Calculated properties

Ba₂Ca₂P₂S (No. 139); r2SCAN + spin-orbit coupling (remark: The undoped crystal's own electrons and holes change the coefficient by 10 μV/K or more up to 10¹⁹ per cm³ at 900 K, and the second set's often at heavier doping and lower temperature too. Those values hang on the gap, and on giving electrons and holes the same relaxation time. r2SCAN usually makes a gap too narrow. HSE06 gives these bands a gap of 1.13 eV); undoped Seebeck coefficient (a, 600 K) -505 μV/K; undoped Seebeck coefficient (a, 900 K) -353 μV/K; undoped Seebeck coefficient (c, 600 K) 549 μV/K; undoped Seebeck coefficient (c, 900 K) 396 μV/K
La₂MoCrC₃ (No. 8); DFT (r2SCAN); largest spin moment within a sphere 1.39 μB
HfNbSnS₆ (No. 163); r2SCAN+D3(BJ); volume 22.0 Å³/atom
Hf3Sn (I4/mmm); DFT (r2SCAN); shear modulus 68 GPa; Young's modulus 171 GPa
Cd₂PaVO₆ (No. 146); hybrid DFT (HSE06); computed least direct gap 2.68 eV
monoclinic thallium gallium diselenide (No. 15); r2SCAN+rVV10; energy above hull 0.0 meV/atom; cohesive energy 3.37 eV/atom; density 6.47 g/cm³; formation energy with spin-orbit coupling -0.633 eV/atom; vs experiment: density = 6.34 g/cm³ (single crystal, 293 K)
Mg₂SeS (No. 166); DFT (r2SCAN); rms displacement along one axis at 298 K (Mg) 0.100 Å; rms displacement along one axis at 298 K (Se) 0.083 Å; rms displacement along one axis at 298 K (S) 0.085 Å
Sc₄Nb₄F₂₇ (No. 2); DFT (r2SCAN); net magnetic moment 0.00 μB/atom
HZO (No. 7), magnesium–yttrium complex (Mg_Hf–Y_Hf), an ordered alloy; DFT (r2SCAN) (remark: Mg_Hf–Y_Hf can rearrange into a lower defect); transition level above valence band (0/-1) 0.24 eV
LiScSTe (No. 156), on the lattice of LiLuSTe; DFT (r2SCAN); lowest optical phonon at the zone centre (negative if imaginary) 107.5 cm⁻¹
LaY₂Rh (No. 63); DFT (r2SCAN); states at the Fermi level per eV per atom of its element (La 5d) 1.23; states at the Fermi level per eV per atom of its element (La 4f) 0.14; states at the Fermi level per eV per atom of its element (Y 4d) 1.14; states at the Fermi level per eV per atom of its element (Rh 4d) 0.25
KBa₂P₅O₁₅ (No. 7); DFT (r2SCAN); electron Frohlich coupling 3.68; electron polaron binding 169 meV; electron polaron mass 1.2 m_e; hole Frohlich coupling 18.2; mean longitudinal polar phonon 43 meV
ScMgAl2 (Cmcm); DFT (r2SCAN); colour CIELAB (L*) 81; colour CIELAB (a*) 0.00; colour CIELAB (b*) 1; colour CIELAB (C*) 1
chalcopyrite magnesium silicon phosphide; Boltzmann equation in r2SCAN+rVV10; share of the lattice thermal conductivity that is tunnelling between modes at 300 K by the Boltzmann equation in r2SCAN 0.97 %; ratio of the best direction's lattice thermal conductivity to the worst's at 300 K by the Boltzmann equation in r2SCAN 1.05; lattice thermal conductivity in its worst direction at 300 K by the Boltzmann equation in r2SCAN 24.68 W/(m K); mean width of the phonons, as a share of their frequency, at 300 K by the Boltzmann equation in r2SCAN 0.59 %; mean lattice thermal conductivity in r2SCAN with dispersion forces at 300 K 25.5 W/(m K)
Sc₃ReOs₂Ge₂B(100) slab (No. 38); DFT (r2SCAN); surface energy 2.13 J/m2
LaMgSi (No. 139); DFT (r2SCAN); colour CIELAB (L*) 74; colour CIELAB (a*) -1; colour CIELAB (b*) -1; colour CIELAB (C*) 1